Simulation summary

CrZnBaF7 [#14]
functional: r2SCAN+U
average atomic basin volume of barium from Bader analysis: 23.3 Å³
average atomic basin volume of zinc from Bader analysis: 8.6 Å³
average atomic basin volume of chromium from Bader analysis: 7.5 Å³
average atomic basin volume of fluorine from Bader analysis: 13.0 Å³

Bi2O2Te (bismuth oxytelluride) [#139], +3% uniaxial deformation along [001], cell otherwise fixed
functional: DFT (r2SCAN)
remark: without LO-TO splitting
ω_max(Γ): 387 cm⁻¹

ReVMo2Te8 [#25], Br_Te (next to 2 Mo and 1 Re), doped with 12.5% bromine
functional: DFT (r2SCAN)
remark: doubtful
total magnetization of the cell: 1.293 μ_B

Al3Au2RhHf3 [#189]
functional: DFT (r2SCAN)
electric field gradient (EFG) V_zz at hafnium nuclei: -12.1 ×10²¹ V/m²
EFG asymmetry (Hf): 0.60
Hf NQCC (absolute value): 987 MHz
highest Hf NQR frequency: 204 MHz
electric field gradient (EFG) V_zz at rhodium nuclei: -6.22 ×10²¹ V/m²
EFG asymmetry (Rh): 0.00

RhZnRbF6 [#74]
functional: DFT (r2SCAN)
electric field gradient (EFG) V_zz at rubidium nuclei: -0.62 ×10²¹ V/m²
EFG asymmetry (Rb): 0.32
Rb NQCC (absolute value): 2.00 MHz
highest Rb NQR frequency: 1.01 MHz
electric field gradient (EFG) V_zz at zinc nuclei: -4.21 ×10²¹ V/m²
EFG asymmetry (Zn): 0.12

TiNBr [R-3m], +1.5% biaxial strain in the (0001) plane
functional: r2SCAN+rVV10
hole conductivity effective mass (directional harmonic mean): 1.380 mₑ

Bi3Ba(111) slab [#221], terminated by Bi3Ba over Bi3Ba
functional: r2SCAN+rVV10
half the trace of the surface stress tensor (tensile positive): 0.0 N/m

ZnN2H6Cl2 [#46]
functional: r2SCAN+rVV10
closest N–H contact distance: 1.02 angstrom
closest Zn–N contact distance: 2.00 angstrom
closest Zn–Cl contact distance: 2.25 angstrom

Cs2TiSnW2O16As2 [#1]
functional: Boltzmann equation in the hybrid HSE06
relative coherence contribution to the lattice thermal conductivity at room temperature (BTE, HSE06): 55.00 %
max/min LTC anisotropy at room temperature (DFT-HSE06 + BTE): 2.87
HSE06-BTE phonon thermal conductivity at room temperature, minimised over all directions: 0.30 W m-1 K-1
mean relative phonon linewidth at room temperature (BTE, HSE06): 7.10 %
directionally averaged HSE06 κ_L at room temperature: 0.60 W m-1 K-1

CeLiSbO [#129]
functional: DFT (r2SCAN)
total magnetic moment per atom: 0.0 μB per atom

FrAu2As [Cmcm]
functional: r2SCAN+rVV10
mean atomic volume: 33 Å^3/atom

GaBiSe [#156]
functional: r2SCAN+rVV10
Fermi-level DOS projected onto Bi 6s orbitals (per eV per Bi atom): 0.017
Fermi-level DOS projected onto Bi 6p orbitals (per eV per Bi atom): 0.42
Fermi-level DOS projected onto Ga 4s orbitals (per eV per Ga atom): 0.002
Fermi-level DOS projected onto Ga 4p orbitals (per eV per Ga atom): 0.015
Fermi-level DOS projected onto Se 4p orbitals (per eV per Se atom): 0.017

TeSeO4 [#46], (100) biaxial strain, ε = -3%
functional: DFT (PBEsol)
hole conductivity effective mass (directional harmonic mean): 1.187 mₑ
strain energy per atom: 6.923 meV atom⁻¹
mean biaxial stress (tension positive): -2.254 GPa

Pb4Sn2Se5Te [P3m1], at 6 GPa
functional: CAM-B3LYP+SOC
mean atomic volume: 28 Å^3/atom

CaAgCsCl4 [#11]
functional: r2SCAN+rVV10
E above hull: 77 meV atom⁻¹
cohesive energy per atom: 3.67 eV per atom
crystal density: 3.44 g/cm3

K2NiF4-type C2S [#139], sheared by +3% between the [001] and [100] axes
functional: DFT (r2SCAN)
remark: without LO-TO splitting
ω_max(Γ): 742 cm⁻¹